Calculated properties

Q: What does r2SCAN+rVV10 give for monoclinic TlTe2S4 [C2, #5]?
A: The average volume of thallium atoms by Bader partitioning is 30.5 Å^3, the average volume of tellurium atoms by Bader partitioning is 25.4 Å^3 and the average volume of sulfur atoms by Bader partitioning is 30.0 Å^3.

Q: What does r2SCAN+rVV10 give for Fe2CuAuP2 [P21/m]?
A: The maximum magnetic moment on an individual atom is 1.16 μ_B, the spontaneous magnetization is 0.04 T and the magnitude of the spin polarization at the Fermi level is 29 %.

Q: What does PBEsol give for monoclinic VNiO4 [C2/m, #12]?
A: The DOS within ~0.4 eV of E_F is 0.369 states/eV per atom, the electron spin polarization in an energy window around E_F is 26.84 % and the maximum site-projected spin moment is 0.376 μ_B.

Task: estimate the r2SCAN result for Co2AgZn3 [Cmmm].
Answer: magnetic moment per atom 0.51 μB/atom

Task: estimate the r2SCAN result for a half-Heusler CoNbSb(100) slab [F-43m, #216] (NbSb termination above Co).
Answer: E_vac − E_F 4.05 eV

Q: What does WC give for tetragonal Cu3Au2 [I4/mmm, #139] (at 3 GPa)?
A: The DOS within ~0.2 eV of E_F is 0.292 states/eV per atom.

Task: estimate the optB86b-vdW result for Ba2Ac2O4IBr [Amm2].
Answer: atomic volume 25.7 Å^3/atom

Q: What does r2SCAN give for monoclinic IrRh5Zr4 [C2/m, #12]?
A: The number of electrons in occupied 4d states per Zr atom is 2.9, the occupied Zr 4d band centre relative to E_F is -3.18 eV, the number of electrons in occupied 4d states per Rh atom is 8.3, the occupied Rh 4d band centre relative to E_F is -2.93 eV, the number of electrons in occupied 5d states per Ir atom is 8.0 and the occupied Ir 5d band centre relative to E_F is -3.14 eV.